DFT results

- Ta6CrMo5 [Immm]: r²SCAN unit cell volume (24 atoms) 391.9 Å³
- Nb2TcBe [Fm-3m]: r²SCAN unit cell volume (16 atoms) 241.8 Å³
- AgCuF₆ [R3̄]: r²SCAN unit cell volume (hexagonal axes) 299.3 Å³, number of formula units Z 3
- BaCaCuGe [R3m]: GGA-PBEsol unit cell volume (hexagonal axes) 375.8 Å³, number of formula units Z 3, volume per atom 31.32 Å³
- iron pyrite (FeS₂): B3LYP unit cell volume 170.5 Å³, number of formula units Z 4
- Mg2Al2SiO5(OH)4 [P21]: r²SCAN+rVV10 unit cell volume (Z = 2) 335.5 Å³, volume per atom 9.320 Å³
- Ti₄NbN₄ [I4/m]: rev-vdW-DF2 unit cell volume (18 atoms) 192.9 Å³, volume per atom 10.72 Å³
- Ni3Sn-type Ni₃Zr: PET-OMat-S (machine-learned potential) unit cell volume (8 atoms) 104.6 Å³
- full-Heusler Ni₂HfSn: r²SCAN unit cell volume (Z = 4) 241.4 Å³, volume per atom 15.09 Å³
- 2H delafossite silver indium oxide: LDA unit cell volume (Z = 2) 114.7 Å³, volume per atom 14.34 Å³
- Nb5Mo4Cr [P4/mmm]: r²SCAN unit cell volume (10 atoms) 163.4 Å³
- CeCuGa [Pnma]: r²SCAN unit cell volume (Z = 4) 239.5 Å³
- Tl₂HgS₂ [Pbca]: r²SCAN unit cell volume 629.0 Å³, number of formula units Z 4, volume per atom 31.45 Å³
- CdMg₂ZnS₃Se [Cm]: GGA-PBEsol unit cell volume 367.4 Å³, number of formula units Z 2
- LiCuS [P42/mmc]: PET-OMat-S (machine-learned potential) unit cell volume 86.54 Å³, number of formula units Z 2
- Au2Pb [Fm-3m]: PET-OMat-S (machine-learned potential) unit cell volume (Z = 4) 316.1 Å³
- InAl₂P₂N [I4̄m2]: PET-OMAD-S (machine-learned potential) unit cell volume 212.7 Å³, number of atoms in the cell 12
- Ni₂PdAsTe [P2₁/m]: r²SCAN unit cell volume 168.2 Å³, number of atoms in the cell 10
- CsPt₅Ga₈ [P4/mbm]: r²SCAN unit cell volume (Z = 2) 573.4 Å³
- Ta₂V₃Si [P6₃/mmc]: r²SCAN unit cell volume 174.7 Å³, number of atoms in the cell 12
- R-manganese dioxide: MACE-MPA-0 (machine-learned potential) (remark: not the ground state) unit cell volume 128.6 Å³, number of atoms in the cell 12
- RbHS (rubidium hydrosulfide) [P2₁/m]: PET-OMat-S (machine-learned potential) unit cell volume 166.2 Å³, number of atoms in the cell 6
- TiSiO₄ (titanium orthosilicate) [F4̄3m]: LDA unit cell volume 487.6 Å³, number of formula units Z 4
- In2YAlN4 [Cm]: GGA-PBE unit cell volume 241.5 Å³, number of formula units Z 2
- Cs₃CoO₃I [P2₁/m]: r²SCAN+U+rVV10 unit cell volume 488.3 Å³, number of atoms in the cell 16, volume per atom 30.52 Å³
- Hg₃CrO₆ [P1̄]: r²SCAN+rVV10 unit cell volume (20 atoms) 298.4 Å³, volume per atom 14.92 Å³
- Bi₄Ta₂O₁₁ [P1̄]: HSE unit cell volume 498.4 Å³, number of formula units Z 2, volume per atom 14.66 Å³
- Ca₃Pt₂Ag [P4/mmm]: r²SCAN unit cell volume 133.1 Å³, number of atoms in the cell 6
- ScCo3C [Pm-3m]: PET-OMat-S (machine-learned potential) unit cell volume 55.16 Å³, number of formula units Z 1
- RbAuTeSe₂ [C2/c]: GGA-PBEsol unit cell volume 603.0 Å³, number of formula units Z 4, volume per atom 30.15 Å³
- Sr₂Ca [C2/m]: r²SCAN unit cell volume (Z = 4) 623.9 Å³
- CaHfN2O8 [P-3]: MACE-MPA-0 (machine-learned potential) unit cell volume 136.1 Å³, number of atoms in the cell 12